When SrRhSn (space group P4/nmm, #129) is calculated with rev-vdW-DF2, the volume of the unit cell is 157.9 Å³, the number of atoms in the cell is 6 and the volume per atom is 26.32 Å³.
We ran r2SCAN on Ta2NbC3 (space group Immm, #71) and found that its unit cell volume is 133.9 Å³ and its number of atoms in the cell is 12.